First-principles data

When Pt2Si (Pnma) is calculated with MACE-MPA-0 (machine-learned potential), the conventional cell volume (12 atoms) is 180.2 Å³.
We ran DFT (LDA) on orthorhombic LaYGe2 (Amm2) and found that its conventional cell volume (8 atoms) is 189.7 Å³.
When trigonal Cd6SSe4Te (P3m1) is calculated with Stillinger-Weber (force field), the conventional cell volume (12 atoms) is 337.7 Å³.
We ran HSE06+D3(BJ) on rhombohedral Y3N2 (R-3m) and found that its conventional cell volume (hexagonal axes, 15 atoms) is 264.4 Å³.
We ran DFT (PBEsol) on trigonal AuAlSe2 (P-3m1) and found that its conventional cell volume (Z = 1) is 78.32 Å³ and its volume per atom is 19.58 Å³.
We ran r2SCAN+U on MgFeO(BO3) (Pnma) and found that its conventional cell volume is 270.2 Å³ and its number of formula units Z is 4.
We ran DFT (LDA) on SbBN2 (R3m) and found that its conventional cell volume (hexagonal axes, Z = 3) is 126.5 Å³ and its volume per atom is 10.54 Å³.
We ran RPBE on trigonal Al2Mo (P-3m1) and found that its conventional cell volume is 46.35 Å³ and its number of atoms in the cell is 3.
We ran DFT (PBE) on orthorhombic Pb5SSe4 (Immm) and found that its conventional cell volume is 589.2 Å³ and its number of formula units Z is 2.
When tetragonal TiCu2Pt2 (I4/mmm) is calculated with DFT (PBEsol), the conventional cell volume (Z = 2) is 138.7 Å³.
When tetragonal Be5B2 (I4_1/amd) is calculated with DFT (PBE), the conventional cell volume (28 atoms) is 203.8 Å³ and the volume per atom is 7.280 Å³.
We ran GFN1-xTB (tight binding) on trigonal TiW3S4Se4 (P3m1) and found that its conventional cell volume is 213.6 Å³, its number of atoms in the cell is 12 and its volume per atom is 17.80 Å³.
When monoclinic MgCdS2 (Cm) is calculated with hybrid DFT (HSE06), the conventional cell volume (16 atoms) is 384.5 Å³.
We ran SOGGA on SrMgBi (I4/mmm) and found that its conventional cell volume is 362.7 Å³, its number of atoms in the cell is 12 and its volume per atom is 30.22 Å³.
When orthorhombic NaBaAlH6 (Pnma) is calculated with DFT (r2SCAN), the conventional cell volume (36 atoms) is 450.4 Å³ and the volume per atom is 12.51 Å³.
We ran DFT (r2SCAN) on tetragonal GaSbO4 (I4_1md) and found that its conventional cell volume is 258.0 Å³ and its number of formula units Z is 4.
When hexagonal Sc2ZrPb3B4 (P-6m2) is calculated with DFT (r2SCAN), the conventional cell volume is 166.6 Å³ and the number of atoms in the cell is 10.
We ran r2SCAN+rVV10 on monoclinic TlCu2Te3 (Cc) and found that its conventional cell volume (24 atoms) is 680.6 Å³.
We ran DFT (PBEsol) on IrNi (R-3m) and found that its conventional cell volume (hexagonal axes) is 74.58 Å³, its number of atoms in the cell is 6 and its volume per atom is 12.43 Å³.
When orthorhombic Nb5V4O12 (Pmn2_1) is calculated with r2SCAN+U, the conventional cell volume is 475.0 Å³, the number of formula units Z is 2 and the volume per atom is 11.31 Å³.
When B4NPAs2 (P-4m2) is calculated with DFT (PBEsol), the conventional cell volume (8 atoms) is 87.76 Å³ and the volume per atom is 10.97 Å³.
When hexagonal TaZn (P6_3/mmc) is calculated with DFT (r2SCAN), the conventional cell volume is 618.8 Å³ and the number of atoms in the cell is 40.
We ran DFT (PBEsol) on orthorhombic CsCuZn2Se3 (Ama2) and found that its conventional cell volume (Z = 4) is 673.1 Å³.
When tetragonal KNaTl2Cl8 (I-4) is calculated with DFT (r2SCAN), the conventional cell volume is 683.1 Å³ and the number of formula units Z is 2.
When trigonal Ta2NbRh9 (P-3m1) is calculated with hybrid DFT (HSE06), the conventional cell volume is 170.8 Å³, the number of formula units Z is 1 and the volume per atom is 14.23 Å³.
When monoclinic K2La4Cu4S9 (C2/m) is calculated with DFT (r2SCAN), the conventional cell volume (38 atoms) is 912.0 Å³.
We ran rev-vdW-DF2 on 2H-WSe2 (P63/mmc) and found that its conventional cell volume is 123.7 Å³ and its number of atoms in the cell is 6.
When triclinic Sc3In3SnGe2Al3 (P-1) is calculated with PET-OMat-S (machine-learned potential), the conventional cell volume is 244.4 Å³ and the number of atoms in the cell is 12.
When cubic PbTaO3 (Pm-3m) is calculated with DFT (r2SCAN), the conventional cell volume is 66.82 Å³, the number of atoms in the cell is 5 and the volume per atom is 13.36 Å³.
When tetragonal La2Ir2Pt2P3 (I-4m2) is calculated with DFT (PBEsol), the conventional cell volume (18 atoms) is 321.6 Å³ and the volume per atom is 17.87 Å³.
When monoclinic LaPt6B2 (C2/m) is calculated with DFT (r2SCAN), the conventional cell volume is 286.9 Å³, the number of formula units Z is 2 and the volume per atom is 15.94 Å³.
We ran DFT (r2SCAN) on hexagonal Y3Th (P6_3/mmc) and found that its conventional cell volume (Z = 2) is 267.4 Å³.